{"compound": "TaVO5", "space_group": "P2/m", "method": "r2SCAN", "unit cell volume [Å³]": 160.0, "number of atoms in the cell": 14, "volume per atom [Å³]": 11.43}
{"compound": "CrSi2-type TaGe2", "method": "PBEsol", "cell volume V (9 atoms) [Å³]": 142.3, "volume per atom [Å³]": 15.81}
{"compound": "K3BaSrBi3S8", "space_group": "R-3m", "method": "r2SCAN+rVV10", "volume of the conventional unit cell (hexagonal axes) [Å³]": 1323, "number of formula units Z": 3}
{"compound": "InGaPAs", "space_group": "P3m1", "method": "PBE", "unit cell volume [Å³]": 100.4, "number of formula units Z": 1}
{"compound": "LiCuB2Se4", "space_group": "I-4", "method": "r2SCANh", "unit cell volume [Å³]": 274.4, "number of atoms in the cell": 16, "volume per atom [Å³]": 17.15}
{"compound": "HfCo3P2", "space_group": "C2/m", "method": "r2SCAN", "unit cell volume [Å³]": 432.7, "number of formula units Z": 6}
{"compound": "CdCuO2", "space_group": "P4/nmm", "method": "rev-vdW-DF2", "unit cell volume [Å³]": 103.4, "number of formula units Z": 2}
{"compound": "B2 ScPt", "method": "MACE-MPA-0 (machine-learned potential)", "volume of the conventional unit cell [Å³]": 35.79, "number of atoms in the cell": 2}
{"compound": "NaSr2SiI", "space_group": "P4mm", "method": "vdW-DF-C09", "cell volume [Å³]": 200.5, "number of atoms in the cell": 5}
{"compound": "rock-salt YbO", "method": "PBE+D3(BJ)-ATM", "unit cell volume (8 atoms) [Å³]": 108.8}
{"compound": "TiPd3Au2", "space_group": "Cmmm", "method": "r2SCAN", "unit-cell volume [Å³]": 188.3, "number of formula units Z": 2, "volume per atom [Å³]": 15.69}
{"compound": "NiSi2", "space_group": "Fm-3m", "method": "AM05", "cell volume V [Å³]": 156.5, "number of formula units Z": 4}
{"compound": "HfNbV4", "space_group": "R-3m", "method": "PET-MAD-S 1.6 (machine-learned potential)", "unit cell volume (hexagonal axes) [Å³]": 568.1, "number of formula units Z": 6}
{"compound": "PbZnSeTe", "space_group": "P3m1", "method": "PBE", "unit cell volume [Å³]": 136.7, "number of atoms in the cell": 4}
{"compound": "Ga4AlIn3O12", "space_group": "R3", "method": "MACE-MPA-0 (machine-learned potential)", "cell volume (hexagonal axes, 60 atoms) [Å³]": 657.9}
{"compound": "ZnLa2TiO6", "space_group": "R-3", "method": "PBE", "unit cell volume (hexagonal axes) [Å³]": 378.5, "number of formula units Z": 3, "volume per atom [Å³]": 12.62}